According to r2SCAN, LaFeCuSi₂ (I4̄m2) has a mean atomic volume of 17.1 Å³ per atom. According to r²SCAN+rVV10, Rb₂TcBr₅Cl (I4mm) has an AFM–PM transition temperature T_N of 11 K, a MFA critical temperature T_c of 27 K, a T_CW of -70 K, a magnon energy bandwidth of 8.4 meV and a spin-wave velocity along the fastest direction of 6.6 km s⁻¹. At the r2SCAN level, a neutral Mo interstitial in K2Mo3As3 (P-6m2) (32-atom cell) shows a mean density of states in a window of roughly ±0.4 eV centred on E_F of 0.428 states/eV per atom. At the HSE06 level, Ru₂Te₃Se (Pm) shows a calculated electronic band gap E_g with SOC included of 0.00 eV. At the r2SCAN level, Pr₂Co₁₅Al₂ (R3̄m) shows a ρ × λ (worst axis) of 17.9 ×10⁻¹⁶ Ω m² and a current spin polarisation P of 65 %. According to r2SCAN, LiPuO2(PO4) (P-1) has a formation energy per atom of -2.62 eV/atom. At the r²SCAN+rVV10 level, LaZrSe₃ (C2/m) shows a d_NN(Zr–Se) of 2.69 Å and a d_NN(La–Se) of 2.93 Å. According to r²SCAN+U, ZnNiScO4 (C2/c) (at 300 K) has a median mean free path of heat carriers of 120 nm, a median v_g of heat-carrying phonons of 3.6 km s⁻¹ and a median relaxation time τ of the heat carriers of 30 ps. At the r2SCAN level, TaCr (P6₃/mmc) shows an average QTAIM charge of Ta of 0.31 e and an average QTAIM charge of Cr of -0.31 e. According to r2SCAN, Sr₂LaPt₄Ga₃ (P4̄m2) has a mean atomic volume of 22.1 Å³ per atom. At the r²SCAN with HSE06 band edges level, an Al dopant on a Si site in CdSiAsP (Cc) shows an acceptor ionization energy (0/-) of 0.02 eV and a (0/-) defect level below the bottom of the conduction band of 1.79 eV. According to r²SCAN+rVV10, amorphous Si₀.₈₄Ca₀.₁₆O₁.₈₄ (remark: a learned potential made the glass) has a density (d) of 2.343 g/cm^3, an elastic modulus of 61.952 GPa, an avg. CN of cations of 4.193, a mean bond length of 1.765 Å and a formation energy relative to the pure elements of -3.028 eV/atom.